cerium nickel carbide CeNiC2 (Amm2, #38); HSE06+D3; net magnetic moment 1.23 μB/formula unit
V-Fe-Zn compound VFe2Zn3 (P4/mmm, #123); HISS (remark: doubtful: the cell isn't fully relaxed; another spin order may be lower); net magnetic moment 7.06 μB/formula unit
manganese phosphide Mn3P (I-4, #82); hybrid DFT (HSE06) (remark: other calculations of this phase find no net moment); net magnetic moment 9.05 μB/formula unit
Mg14SiTe16 (Cmm2, #35); r2SCAN+rVV10; net magnetic moment 0.00 μB/formula unit
strontium rhodium silicide SrRhSi (Pnma, #62); DFT (r2SCAN); net magnetic moment 0.00 μB/formula unit
BaPdS2 (Cmcm); r2SCAN+rVV10; net magnetic moment 0.00 μB/formula unit
scandium zirconium germanide ScZrGe (P4/nmm, #129); DFT-PBEsol; net magnetic moment 0.00 μB/formula unit
MnIr7 (Fm-3m); PBEsol+SOC (remark: not the ground state); net magnetic moment 2.52 μB/formula unit
Ta-Ni-Al compound TaNiAl (F-43m, #216); DFT (r2SCAN); net magnetic moment 0.00 μB/formula unit
uranium plutonium hafnium nitride UPu2HfN4 (P2/m, #10); DFT (r2SCAN); net magnetic moment 9.64 μB/formula unit
LuSc2Ru (I-42m); DFT (r2SCAN) (remark: the magnetic order is undecided); net magnetic moment 0.39 μB/formula unit
stannite Cu2CdGeSe4 (I-42m); DFT (r2SCAN); net magnetic moment 0.00 μB/formula unit
rubidium strontium manganese oxide RbSrMnO3 (Cmce, #64); DFT (r2SCAN) (remark: another spin order may be lower); net magnetic moment 4.00 μB/formula unit
silver sulfide bromide (Ag3SBr) (Cmcm, #63); r2SCANh; net magnetic moment 0.00 μB/formula unit
barium nickel arsenide BaNiAs2 (Cmcm, #63); DFT (r2SCAN); net magnetic moment 0.00 μB/formula unit
strontium calcium zinc fluoride SrCaZnF6 (Cmcm, #63); DFT (r2SCAN); net magnetic moment 0.00 μB/formula unit